Simulation summary

PET-MAD-S 1.6 (machine-learned potential) gives TaRu7 [Fm-3m] a unit cell volume of 448.9 Å³ and a number of atoms in the cell of 32.
DFT-HSE06 predicts that orthorhombic C4 Nb1 Ta1 V2 [Pmmm] has a unit cell volume of 80.06 Å³, a number of formula units Z of 1 and a volume per atom of 10.01 Å³.
optB88-vdW predicts that monoclinic Hf1 S8 Ta1 Zr2 [P2/m] has a unit cell volume (12 atoms) of 261.6 Å³ and a volume per atom of 21.80 Å³.
GFN1-xTB (tight binding) gives cubic gallium nitride a unit cell volume of 103.3 Å³ and a number of formula units Z of 4.
DFT-PBEsol gives ZrSn3O8 [P21212] a unit cell volume of 289.7 Å³, a number of atoms in the cell of 24 and a volume per atom of 12.07 Å³.
DFT-PBEsol predicts that rhombohedral ScAlO3 (scandium aluminate) [R3c] has a unit cell volume (hexagonal axes, Z = 6) of 292.6 Å³.
DFT-r2SCAN predicts that monoclinic Ba3 Rh1 Zn3 [C2/m] has a unit cell volume (28 atoms) of 849.2 Å³.
r²SCAN+U gives orthorhombic CuTa2O6 (copper(II) tantalate) [Imm2] a unit cell volume (18 atoms) of 217.4 Å³.
PBEsol+D3(BJ) gives orthorhombic B1 F1 Te1 [Amm2] (remark: doubtful: it relaxed to a cell whose proportions differ from the given one's by over 8%) a unit cell volume of 132.5 Å³, a number of atoms in the cell of 6 and a volume per atom of 22.08 Å³.
rVV10 gives hexagonal CaZnOS (calcium zinc oxysulfide) [P63mc] a unit cell volume of 141.6 Å³ and a number of formula units Z of 2.
DFT-r2SCAN gives monoclinic Ca1 F12 Sn3 [P21] a unit cell volume of 540.8 Å³, a number of formula units Z of 2 and a volume per atom of 16.90 Å³.
PET-MAD-S 1.6 (machine-learned potential) gives monoclinic Bi1 Sc2 Te1 [C2/m] a unit cell volume (8 atoms) of 210.8 Å³ and a volume per atom of 26.35 Å³.
DFT-r2SCAN predicts that trigonal Tl2S (thallium(I) sulfide) [P-3m1] has a unit cell volume of 95.76 Å³ and a number of formula units Z of 1.
DFT-PBEsol predicts that tetragonal Au1 Ca1 Si1 Zn2 [I4mm] has a unit cell volume (10 atoms) of 182.9 Å³.
DFT-PBEsol predicts that strontiofluorite (strontium fluoride) has a unit cell volume (Z = 4) of 191.8 Å³.
MACE-MPA-0 (machine-learned potential) predicts that tetragonal NbS (niobium monosulfide) [I41md] has a unit cell volume (8 atoms) of 124.2 Å³ and a volume per atom of 15.52 Å³.
rVV10 gives cubic UAs (uranium arsenide) [Fm-3m] a unit cell volume of 200.6 Å³ and a number of formula units Z of 4.
DFT-PBEsol predicts that tetragonal Al2 Cu4 Y1 [I4/mmm] has a unit cell volume (Z = 2) of 203.6 Å³ and a volume per atom of 14.54 Å³.
DFT-PBEsol gives monoclinic Mo1 Pt5 [Cm] a unit cell volume of 181.9 Å³, a number of formula units Z of 2 and a volume per atom of 15.16 Å³.
r²SCAN+rVV10 predicts that tetragonal Mg1 Sn3 Te4 [P4/mmm] has a unit cell volume of 244.2 Å³ and a number of atoms in the cell of 8.
PBE0 predicts that orthorhombic sodium hydroxide has a unit cell volume (12 atoms) of 132.4 Å³ and a volume per atom of 11.03 Å³.
DFT (LDA) predicts that rhombohedral NiBr2 (nickel(II) bromide) [R-3m] (remark: doubtful) has a unit cell volume (hexagonal axes) of 179.4 Å³ and a number of formula units Z of 3.
r²SCAN+D3(BJ) predicts that orthorhombic Ba1 Bi1 Cl1 O2 [Cmcm] has a unit cell volume (20 atoms) of 432.6 Å³.
DFT-HSE06 predicts that CuOsF6 [P-1] has a unit cell volume of 110.2 Å³ and a number of formula units Z of 1.